* VMn2Ge (P4/mmm): DFT-LDA net magnetic moment 0.20 μB per atom
* Ca1 Mn1 N2 (Pnma, orthorhombic): r2SCAN meta-GGA states at the Fermi level 0.28 per eV per atom
* Br8 Hg2 K1 Ru1 (P-1, triclinic): r2SCAN+rVV10 site moments (Ru) 0.77 μB
* Co6 La12 Sn1 (Im-3, cubic): r2SCAN meta-GGA magnetisation 0.012 T, spin polarisation at Fermi level -1 %
* Zn2 Zr3 (C2/m, monoclinic): r2SCAN meta-GGA colour CIELAB (L*) 79, colour CIELAB (a*) 0.00, colour CIELAB (b*) 0.00, colour CIELAB (C*) 0.00
* Ca3 Ni1 Zn1 (C2/m, monoclinic): r2SCAN meta-GGA permittivity at 633 nm (ε1) -8.1, permittivity at 633 nm (ε2) 10
* Bi2 O3 (I-43m, cubic): r2SCAN, of the electrons alone, at long wavelengths birefringence 0.000, refractive index 2.752 [observed: Bi2 O3 (monoclinic, P21/c): refractive index 2.45 (at 589 nm, only one index listed)]
* Bi1 Si1 Te3 (R-3, rhombohedral): HSE06 with spin–orbit coupling undoped conductivity over relaxation time (a, 300 K) 0.00044 ×10¹⁸ per Ω m s, undoped conductivity over relaxation time (a, 600 K) 0.061 ×10¹⁸ per Ω m s, undoped conductivity over relaxation time (a, 900 K) 0.43 ×10¹⁸ per Ω m s, undoped conductivity over relaxation time (c, 300 K) 0.00017 ×10¹⁸ per Ω m s, undoped conductivity over relaxation time (c, 600 K) 0.021 ×10¹⁸ per Ω m s, undoped conductivity over relaxation time (c, 900 K) 0.16 ×10¹⁸ per Ω m s
* Bi1 O6 Ru1 Sr2 (P21/c, monoclinic): r2SCAN shifted to the HSE06 gap refractive index at long wavelengths 2.74, electronic permittivity 7.53, refractive index at 589 nm 2.58, birefringence at long wavelengths 0.028, birefringence at 589 nm 0.210, onset of direct absorption at 1 per μm 1.42 eV
* Cl6 Mn1 Rb1 Tl2 (P21/c, monoclinic): r2SCAN+U+rVV10 sizes of spin moments (with spin-orbit coupling, Mn) 3.83 μB, net spin moment (with spin-orbit coupling) 4.00 μB per formula unit
* YCuMgTe3 (P21/m), electrons: r2SCAN with spin–orbit coupling (remark: The undoped crystal's own electrons and holes change the coefficient by 10 μV/K or more up to 10¹⁸ per cm³ at 600 K and up to 10¹⁹ at 900 K, and the second set's often at heavier doping and lower temperature too. Those values hang on the gap, and on giving electrons and holes the same relaxation time. r2SCAN usually makes a gap too narrow. HSE06 gives these bands a gap of 0.88 eV) highest power factor over relaxation time (with a coefficient of at least 100 microvolt per K, 300 K) 3.7 ×10¹⁰ W/(m K² s), highest power factor over relaxation time (with a coefficient of at least 100 microvolt per K, 600 K) 9.3 ×10¹⁰ W/(m K² s), highest power factor over relaxation time (with a coefficient of at least 100 microvolt per K, 900 K) 22 ×10¹⁰ W/(m K² s)
* Al1 Sc1 Sn1 Zn1 (Pmmm, orthorhombic): r2SCAN meta-GGA shear modulus 46.5 GPa, Young's modulus 117 GPa, Poisson ratio 0.26, density 5.72 g/cm³, hydrostatic bulk modulus 80.0 GPa, universal anisotropy index 0.05
* K1 Nd1 S2 (R-3m, rhombohedral), substitutional Ba impurity at the K site: HSE06 hybrid DFT (remark: 4f levels left out) transition level above valence band (+1/0) 3.07 eV, transition level below conduction band (+1/0) 0.06 eV
* Ag5 Ba2 La1 S6 (C2/m, monoclinic), (010) face, terminated by Ag5 Ba2 La1 S6 over Ag5 Ba2 La1 S6: r2SCAN meta-GGA surface energy 0.68 J/m²
* La2 Mg1 O4 (I4/mmm, tetragonal): r2SCAN meta-GGA bulk over shear modulus 1.72, longitudinal sound speed 6.42 km/s, transverse sound speed 3.68 km/s, mean sound speed 4.09 km/s, Debye temperature 510 K, minimum lattice thermal conductivity 1.3 W/(m K)
* Al5 Co1 Ta1 Ti3 (P4mm, tetragonal), neutral Al-on-Ti antisite (site 2 of 3), 40 atoms/cell: r2SCAN meta-GGA density of states within about 0.4 eV of the Fermi level 0.612 states/eV per atom